Computed values

* CaMg2Cu2 [No. 36]: r²SCAN volume of the unit cell (20 atoms) 412.0 Å³, volume per atom 20.60 Å³
* MgAg4 [No. 12]: r²SCAN cell volume 175.3 Å³, number of atoms in the cell 10
* In4GaN5 [No. 82]: PET-MAD-S 1.6 (machine-learned potential) volume of the unit cell 293.1 Å³, number of formula units Z 2, volume per atom 14.65 Å³
* Sc4Al3N7 [No. 8]: PET-OMat-S (machine-learned potential) cell volume V 289.5 Å³, number of formula units Z 2
* LiHCl2 [No. 166]: vdW-DF-cx volume of the unit cell (hexagonal axes) 216.7 Å³, number of atoms in the cell 12, volume per atom 18.06 Å³
* TiMo3W2PtAl [No. 6]: r2SCAN-L unit cell volume (Z = 1) 125.0 Å³, volume per atom 15.62 Å³
* Ta3Pd2 [No. 139]: LDA unit cell volume 160.0 Å³, number of formula units Z 2
* Ga2AlP3 [No. 21]: MACE-MPA-0 (machine-learned potential) cell volume 500.4 Å³, number of atoms in the cell 24, volume per atom 20.85 Å³